First-principles data

r2SCAN predicts that C3Mg2N6Zn (R-3c, #167) has a cell volume (hexagonal axes) of 774.7 Å³ and a number of formula units Z of 6.

HSE06 gives Ba2RuZnO6 (Fm-3m) (remark: not the ground state) a cell volume of 522.5 Å³, a number of formula units Z of 4 and a volume per atom of 13.06 Å³.

PET-OMat-S (machine-learned potential) predicts that Ag3Al2Au3GaY3 (Imm2, #44) has a cell volume of 475.9 Å³, a number of atoms in the cell of 24 and a volume per atom of 19.83 Å³.

MACE-MPA-0 (machine-learned potential) predicts that ordered Hf0.25Ti0.75O2 (P-4m2, #115) has a cell volume (12 atoms) of 148.7 Å³.

r2SCAN predicts that B2CaNi7Sr2 (R-3m, #166) has a cell volume (hexagonal axes, 36 atoms) of 503.6 Å³.

PBEsol predicts that ordered Ge0.4Si0.6 (R-3m, #166) has a cell volume (hexagonal axes, 30 atoms) of 630.9 Å³.

r2SCAN+rVV10 predicts that F3Ga8O12Rh (P-3, #147) has a cell volume of 488.2 Å³ and a number of atoms in the cell of 48.

PBEsol gives Mg8O16Si3Ti (Pm, #6) a cell volume of 296.1 Å³ and a number of formula units Z of 1.

r2SCAN predicts that K2S (Fm-3m) has a cell volume of 405.1 Å³ and a number of atoms in the cell of 12.

r2SCAN gives tungsten semicarbide (I4/mcm, #140) a cell volume of 143.0 Å³ and a number of formula units Z of 4.

HSE06 predicts that Hf2In3Mg (P4/mmm, #123) has a cell volume (Z = 1) of 131.2 Å³.

r2SCAN gives Cu7Ni (Fm-3m, #225) a cell volume (Z = 4) of 361.0 Å³.

r2SCAN predicts that Cd3CsK2P3 (P63/mcm, #193) has a cell volume of 536.6 Å³, a number of atoms in the cell of 18 and a volume per atom of 29.81 Å³.

MACE-MPA-0 (machine-learned potential) predicts that Al2CoCu2 (I4/mmm, #139) has a cell volume (10 atoms) of 121.9 Å³.

MACE-MPA-0 (machine-learned potential) gives B7N5P2 (I-4m2, #119) (remark: doubtful: it relaxed to a cell whose proportions differ from the given one's by over 8%) a cell volume (Z = 2) of 205.9 Å³.

r2SCAN gives Ti2W7 (P-3m1, #164) a cell volume of 142.2 Å³ and a number of formula units Z of 1.

r2SCAN+D3(BJ)-ATM predicts that C6H12N2O8 (P-1, #2) has a cell volume (Z = 1) of 244.1 Å³ and a volume per atom of 8.718 Å³.

LDA predicts that In3PAs2 (C222) has a cell volume (Z = 4) of 646.6 Å³.

PBE+D3(BJ) gives HfMoNbS6 (P3m1, #156) a cell volume of 168.6 Å³ and a number of atoms in the cell of 9.

r2SCAN predicts that Ca2Ge2Pt3 (C2/m, #12) has a cell volume of 268.2 Å³ and a number of atoms in the cell of 14.

PET-OMAD-S (machine-learned potential) gives Te2Se (P1) a cell volume of 85.49 Å³ and a number of formula units Z of 1.

LDA gives titania (P6222, #180) a cell volume of 172.8 Å³ and a number of atoms in the cell of 9.

MACE-MPA-0 (machine-learned potential) predicts that MgLa2CoAu (P4/mmm) has a cell volume of 132.6 Å³ and a number of atoms in the cell of 5.

r2SCAN+rVV10 gives BaLu2Te4 (Pnma) a cell volume (Z = 4) of 949.2 Å³ and a volume per atom of 33.90 Å³.